r2SCAN+D4 run on γ-GeSe finished: interlayer slip barrier per unit area = 1.19 meV/Å^2, interlayer slip barrier (harder-to-shear interface if there are two) = 24.05 meV/Å^2
r2SCAN+rVV10 run on tetragonal K₂UO₄ (I4/mmm, #139) finished: calculated density = 5.15 g/cm3, decomposition energy ΔE_d (compound minus competing phases) = -62 meV per atom, atomization energy per atom = 5.62 eV atom⁻¹
PBE run on TiO2 (Pnma) finished: calculated density = 2.60 g/cm3, decomposition energy ΔE_d (compound minus competing phases) = 12 meV per atom, atomization energy per atom = 6.89 eV atom⁻¹ [experiment: TiO2 (phase not stated): density 4.24 g/cm³ (given as specific gravity), cohesive energy 456 kcal/mol]
PBE run on hexagonal Gd₆NiSb₂ (P6̄2m, #189) finished: largest site-resolved magnetic moment = 7.32 Bohr magnetons, magnetization = 2.17 T, absolute spin polarisation at the Fermi level = 12 %, energy of the lowest non-ferromagnetic order relative to the ferromagnetic state = 25 meV per magnetic atom